Computed values

At the r2SCAN level, Fe2Mn13 (P-1) shows a bulk modulus of 84 GPa. According to r2SCAN, Hg2PbZn3S6 (P1) has a bulk modulus of 61 GPa. At the r2SCAN level, Al5CuRe8 (P4/mmm) shows a bulk modulus of 245 GPa. According to PBEsol, Zn8S6TeSe (Pm) has a bulk modulus of 72 GPa.